Formula; Space group; System; expt.; Method; Remark; Result
K6PtAs2; R-3m, #166; -; -; r2SCAN+rVV10; -; "field gradient Vzz (As) 3.93 ×10²¹ V/m²; field gradient's asymmetry (As) 0.00; quadrupole coupling size (As) 29.5 MHz; highest NQR line (As) 14.8 MHz"
Ba2MoO4; I4/mmm, #139; -; -; DFT-r2SCAN; -; "density 6.57 g/cm³; energy above competing phases -9 meV/atom; cohesive energy 5.71 eV/atom; states at Fermi level 0.19 per eV per atom"
silver zinc phosphate; I-4, #82; (100) facet, 10.2 Å film; -; DFT-HSE06; -; computed smallest direct gap 3.872 eV
YRhAu2; I-4m2, #119; -; -; DFT-HSE06; doubtful: it includes the strain energy of another functional's geometry; energy of formation -0.7 eV/atom
Mg8Pd2Zn; C2/m; -; -; DFT-r2SCAN; -; "plasma frequency 5.84 eV; rms Fermi velocity 9.11 ×10⁵ m/s; resistivity times mean free path 13.6 ×10⁻¹⁶ Ω m²; lowest plasma frequency 4.87 eV; highest plasma frequency 6.33 eV; resistivity times mean free path along best axis 12.0 ×10⁻¹⁶ Ω m²"
Ca3LaSn12; P4/mmm, #123; -; -; DFT-r2SCAN; -; states at Fermi level with spin-orbit coupling 0.41 per eV per atom
ordered Hg0.5Zn0.5Se; Cm, #8; -; -; r2SCAN+rVV10 and r2SCAN; signs depend on the cell's orientation; "piezoelectric stress coefficient (e31) 0.05 C/m²; piezoelectric stress coefficient (e32) -0.22 C/m²; piezoelectric stress coefficient (e33) 0.12 C/m²; piezoelectric stress coefficient (e35) -0.19 C/m²"
Tl3Pa2PuTe6; C2/m, #12; -; -; r2SCAN+rVV10; -; volume 35 Å³/atom
Pb2MnBr6; C2/m, #12; -; -; r2SCAN+U+rVV10; -; mean electron mass 0.68 m_e
monoclinic Berthollet's salt; P2_1/m, #11; -; -; DFT-r2SCAN; -; "rms displacement along one axis at 0 K (K) 0.066 Å; rms displacement along one axis at 0 K (Cl) 0.058 Å; rms displacement along one axis at 0 K (O) 0.081 Å"
Y4SnSiS2; I-4m2, #119; -; -; DFT-HSE06; -; volume 24 Å³/atom
CsCl-type MnPd; -; -1% biaxial strain in the (111) plane; unstrained MnPd (CuAuI type, P4/mmm): ordered moment 4.4 μB (for Mn, 298 K, neutron diffraction); DFT-PBEsol; not the ground state; "density of states within about 0.2 eV of the Fermi level 0.592 states/eV per atom; spin polarisation near the Fermi level -55.95 %; largest spin moment on one atom 3.924 μB; energy relative to the unstrained cell 2.933 meV/atom; mean in-plane stress, positive in tension -3.230 GPa"
LiMnSnS4; Imma; -; -; r2SCAN shifted to the HSE06 gap; -; "computed onset above band gap 0.14 eV; onset of direct absorption at 10 per μm 1.40 eV; direct absorption at 589 nm 2.7 per μm; efficiency of an ideal solar cell 0.5 μm thick by direct absorption 27.5 %"
hafnium dioxide; P4_2/nmc, #137; Fe_Hf center, 12.5% Fe; -; DFT-r2SCAN; -; "net spin moment of the cell 4 μB; largest spin moment on one atom 3.333 μB"
NiPt3; P4/mmm, #123; -; -; DFT-r2SCAN; -; "log moment slope with log volume 0.61; hydrostatic bulk modulus 252 GPa"
Na2NHSO3; Pccn; -; -; DFT-r2SCAN; -; "electron mass (along c) 0.67 m_e; electron mass (along a) 0.80 m_e; electron mass (along b) 0.90 m_e"